Calculated properties

Formula  Symmetry  Method  Result
tetragonal FePtSb2Ti2  I-42d  r²SCAN  mean force-constant self-term for Ti 162 N/m; mean force-constant self-term for Fe 201 N/m; mean force-constant self-term for Pt 208 N/m; mean force-constant self-term for Sb 208 N/m
tetragonal Ba2FO3Sc  I4mm  r²SCAN  mean force-constant self-term for Ba 108 N/m; mean force-constant self-term for Sc 282 N/m; mean force-constant self-term for O 135 N/m; mean force-constant self-term for F 48 N/m
Sc2Si3  Fdd2  r²SCAN  mean force-constant self-term for Sc 135 N/m; mean force-constant self-term for Si 123 N/m
RbBS3  P21/c  r²SCAN  mean force-constant self-term for Rb 21 N/m; mean force-constant self-term for B 257 N/m; mean force-constant self-term for S 182 N/m
hexagonal Ca2IN  P63/mmc  r²SCAN  mean force-constant self-term for Ca 97 N/m; mean force-constant self-term for N 96 N/m; mean force-constant self-term for I 66 N/m
orthorhombic Ba2O5Re  Pnma  r²SCAN  mean force-constant self-term for Ba 92 N/m; mean force-constant self-term for Re 657 N/m; mean force-constant self-term for O 180 N/m
tetragonal AlGaSe4Zn  I-4  r²SCAN  mean force-constant self-term for Zn 94 N/m; mean force-constant self-term for Ga 157 N/m; mean force-constant self-term for Al 174 N/m; mean force-constant self-term for Se 136 N/m
monoclinic Mn2SSe3  Pm  r2SCAN+rVV10  mean force-constant self-term for Mn 172 N/m; mean force-constant self-term for Se 111 N/m; mean force-constant self-term for S 118 N/m
BaPt(AsO4)2  P-3  r²SCAN  mean force-constant self-term for Ba 60 N/m; mean force-constant self-term for Pt 733 N/m; mean force-constant self-term for As 739 N/m; mean force-constant self-term for O 272 N/m
rhombohedral NY5  R-3m  r²SCAN  mean force-constant self-term for Y 91 N/m; mean force-constant self-term for N 100 N/m
trigonal Ag2S6Sc2Ti  P-31m  r²SCAN  mean force-constant self-term for Ag 27 N/m; mean force-constant self-term for Sc 140 N/m; mean force-constant self-term for Ti 113 N/m; mean force-constant self-term for S 115 N/m
rhombohedral B2MnO6Si  R-3  r2SCAN+U  mean force-constant self-term for Mn 123 N/m; mean force-constant self-term for Si 467 N/m; mean force-constant self-term for B 639 N/m; mean force-constant self-term for O 391 N/m
monoclinic F6SiSn  C2/c  r²SCAN  mean force-constant self-term for Sn 99 N/m; mean force-constant self-term for Si 603 N/m; mean force-constant self-term for F 172 N/m
tetragonal IrMgO6Sr2  I4/m  r²SCAN  mean force-constant self-term for Sr 92 N/m; mean force-constant self-term for Mg 172 N/m; mean force-constant self-term for Ir 790 N/m; mean force-constant self-term for O 201 N/m
tetragonal O5Pd2Y2  P42/m  r²SCAN  mean force-constant self-term for Y 181 N/m; mean force-constant self-term for Pd 368 N/m; mean force-constant self-term for O 200 N/m
K2Pb3(CO3)3F2  P63/mmc  r2SCAN+rVV10  mean force-constant self-term for K 44 N/m; mean force-constant self-term for Pb 104 N/m; mean force-constant self-term for C 864 N/m; mean force-constant self-term for O 365 N/m; mean force-constant self-term for F 53 N/m
L21 Ag2InSm  -  r²SCAN  mean force-constant self-term for Sm 113 N/m; mean force-constant self-term for Ag 49 N/m; mean force-constant self-term for In 67 N/m
triclinic CaF6V  P-1  r2SCAN+U  mean force-constant self-term for Ca 141 N/m; mean force-constant self-term for V 561 N/m; mean force-constant self-term for F 124 N/m
monoclinic FeNbO6Sr2  P21/c  r2SCAN+U  mean force-constant self-term for Sr 100 N/m; mean force-constant self-term for Fe 235 N/m; mean force-constant self-term for Nb 463 N/m; mean force-constant self-term for O 179 N/m
hexagonal Br3Pr  P63/m  r2SCAN+rVV10  mean force-constant self-term for Pr 110 N/m; mean force-constant self-term for Br 67 N/m
tetragonal CrGeNbO6  P42nm  r2SCAN+U  mean force-constant self-term for Cr 343 N/m; mean force-constant self-term for Ge 381 N/m; mean force-constant self-term for Nb 439 N/m; mean force-constant self-term for O 249 N/m
monoclinic Co2O7P2  P21/c  r2SCAN+U  mean force-constant self-term for Co 157 N/m; mean force-constant self-term for P 1004 N/m; mean force-constant self-term for O 366 N/m
beta-B2HfO5  -  r²SCAN  mean force-constant self-term for Hf 370 N/m; mean force-constant self-term for B 516 N/m; mean force-constant self-term for O 384 N/m
orthorhombic As2Ba3O  Pbam  r2SCAN+rVV10  mean force-constant self-term for Ba 75 N/m; mean force-constant self-term for As 81 N/m; mean force-constant self-term for O 72 N/m